Simulation summary

formula  space group  method  long-wavelength refractive index  high-frequency relative permittivity  refractive index at a wavelength of 589 nm  long-wavelength refractive-index anisotropy  birefringence Δn at 589 nm  Abbe number (ν$_{d}$)
BaLaZnNbO$_{6}$  P1  r2SCAN shifted to the HSE06 gap  2.13  4.52  2.18  0.026  0.027  32